Crystal & Space group & Theory & Result \\
\hline
Cs2CuCl4 & Pnma & optB86b-vdW & cell volume V 888.7 Å³; number of atoms in the cell 28 \\
Sc2CoAl3 & P63/mmc & r2SCAN & cell volume V 198.0 Å³; number of atoms in the cell 12 \\
Li$_2$Ca$_3$BiO$_6$ & C2/m, No. 12 & r2SCAN & cell volume V (24 atoms) 305.8 Å³; volume per atom 12.74 Å³ \\
LiMgAu$_2$ & Cmmm, No. 65 & MACE-MPA-0 (machine-learned potential) & cell volume V 133.9 Å³; number of atoms in the cell 8; volume per atom 16.73 Å³ \\
KInS$_2$ & C2/c, No. 15 & revPBE+D3 & cell volume V 1775 Å³; number of atoms in the cell 64 \\
BaAgF$_6$ & R-3m, No. 166 & PBEsol & cell volume V (hexagonal axes) 347.7 Å³; number of formula units Z 3 \\
ScHf$_3$Pt$_4$ & Pm, No. 6 & r2SCAN & cell volume V (8 atoms) 149.0 Å³ \\
Ti3GeO8 & Cm & optB88-vdW & cell volume V (24 atoms) 288.5 Å³ \\
Zn$_4$PF$_5$ & P2, No. 3 & r2SCAN+rVV10 & cell volume V 1057 Å³; number of formula units Z 8 \\
Ti3NbFe & C2/m & r2SCAN & cell volume V (20 atoms) 310.5 Å³ \\
VNi7 & Amm2 & HSE06 & cell volume V 169.6 Å³; number of atoms in the cell 16 \\
ZrRh$_6$Si$_4$ & P-6m2, No. 187 & r2SCAN & cell volume V 154.7 Å³; number of formula units Z 1 \\